Computed values

When Cu₅Co₃ (space group P-6m2) is calculated with r²SCAN (remark: another spin order may be lower), the total spin moment per formula unit is 5.61 μB.